DFT results

## BaPd₃Si₅ in C2/m, No. 12
r²SCAN results
unit-cell volume: 696.2 Å³
number of atoms in the cell: 36
volume per atom: 19.34 Å³

## NaLi2AlF6 in R3
r²SCAN results
unit-cell volume (hexagonal axes, 30 atoms): 306.6 Å³

## ordered Ta₂.₅Nb₀.₅Si₂ in P4/m, No. 83
GGA-PBEsol results
unit-cell volume (10 atoms): 155.0 Å³
volume per atom: 15.50 Å³

## Mg27TeSe26 in F-43m
HSEsol results
unit-cell volume: 5640 Å³
number of atoms in the cell: 216

## Al₂InGa₃PAs₅ in R3, No. 146
GGA-PBEsol results
unit-cell volume (hexagonal axes, Z = 3): 832.8 Å³
volume per atom: 23.13 Å³

## L10 FeNi
GGA-PBEsol results
unit-cell volume (2 atoms): 21.49 Å³

## Li2CrO4 in Cmcm
r²SCAN results
unit-cell volume: 298.5 Å³
number of formula units Z: 4

## Sn₂Pb₇Si in Cm, No. 8
PET-OMAD-S (machine-learned potential) results
unit-cell volume (20 atoms): 749.0 Å³